Simulation summary

DFT (r2SCAN) run on GeSiO4 (P3_121, no. 152) finished: energy above the convex hull = 41 meV per atom, cohesive energy per atom = 5.70 eV atom⁻¹, D_calc = 3.50 g/cc
r2SCAN+rVV10 run on Rb2RhNp2S6 (C2/m, no. 12) finished: energy above the convex hull = 95 meV per atom, cohesive energy per atom = 4.74 eV atom⁻¹, D_calc = 5.24 g/cc, SOC-corrected formation energy = -1.472 eV atom⁻¹